Compound & Symmetry & Functional & Result \\
\hline
Nb2Mn21B6 & Fm-3m & r2SCAN & nearest neighbours (Mn–B) 2.13 Å; nearest neighbours (Mn–Mn) 2.42 Å; nearest neighbours (Nb–Mn) 2.55 Å \\
BaLaAuSi$_{3}$ & Fmmm & r2SCAN & nearest neighbours (Si–Si) 2.33 Å; nearest neighbours (Au–Si) 2.47 Å; nearest neighbours (La–Si) 3.25 Å; nearest neighbours (Ba–Au) 3.39 Å \\